Calculated properties

According to HSE06 + SOC, AlGaN (Al fraction 0.3125)/GaN, coherently strained to (0001)-oriented In0.3125Al0.6875N (remark: this method failed a lab check: barrier for holes) has a VBO (first layer relative to the second layer) of -0.175 eV.
At the r2SCAN meta-GGA level, Zr26TiO54 (space group Fm-3m) (no spin) shows an average volume per atom of 10.9 Å³ per atom.
At the r2SCAN meta-GGA level, Bi2MgPtO6 (space group No. 14) shows a bismuth electric field gradient (Vzz) of -18.6 ×10²¹ V/m², an asymmetry parameter of the electric field gradient at Bi of 0.81, a size of the Bi NMR quadrupolar coupling CQ of 190 MHz, a highest zero-field quadrupole resonance frequency of the Bi nuclei of 29.9 MHz, a magnesium electric field gradient (Vzz) of -0.67 ×10²¹ V/m² and an asymmetry parameter of the electric field gradient at Mg of 0.90.
According to HSE06 hybrid DFT, O migration by the vacancy mechanism in BeO (wurtzite, charge +2) (remark: not checked against measurements) has an activation energy for one hop over the second-shortest distance (2.69 Å) of 2.49 eV.
At the r2SCAN+rVV10 level, Pr5Ru2O12 (space group No. 12) shows a density of 6.51 g/cm3 and a signed distance to the hull of all other phases (positive above) of -25 meV atom⁻¹.
At the HSE06 hybrid DFT level, half-Heusler YNiSb shows a calculated band gap Eg of 0.45 eV.
At the HSEsol level, the (100) surface of Sc2Pt5Zn (space group Pbam) (8.3 Å film) (remark: doubtful: it includes the strain energy of another functional's geometry) shows a surface energy of 2.30 J/m².
At the r2SCAN with HSE06 band edges level, I on Se's site in Ag2PSe3 (space group P212121) (site 4a at 0.21 0.88 0.74) shows a number of unpaired spins in charge state +1 of 0.00, a number of unpaired spins in charge state 0 of 1 and a number of unpaired spins in charge state -1 of 0.00.